Computed values

Y2MoRu5B2 in P4/mbm by DFT-r2SCAN => volume of the unit cell 283.8 Å³, number of atoms in the cell 20
RbInUBr6 in P-31c by r2SCAN+U => volume of the unit cell (18 atoms) 764.1 Å³
tetrataenite (NiFe) by DFT-PBE => volume of the unit cell (2 atoms) 22.59 Å³
CaTa11N12 in No. 155 by DFT-r2SCAN => volume of the unit cell (hexagonal axes, 72 atoms) 789.8 Å³, volume per atom 10.97 Å³
YHfB4 in Immm by DFT-PBEsol => volume of the unit cell 128.4 Å³, number of formula units Z 2
NaLiNb2S4 in No. 164 by PET-OMAD-S (machine-learned potential) => volume of the unit cell 131.5 Å³, number of formula units Z 1
InAlS3 in No. 8 by DFT-r2SCAN => volume of the unit cell (20 atoms) 421.7 Å³, volume per atom 21.08 Å³
CdGaSbS in No. 160 by DFT-r2SCAN => volume of the unit cell (hexagonal axes) 326.3 Å³, number of atoms in the cell 12, volume per atom 27.19 Å³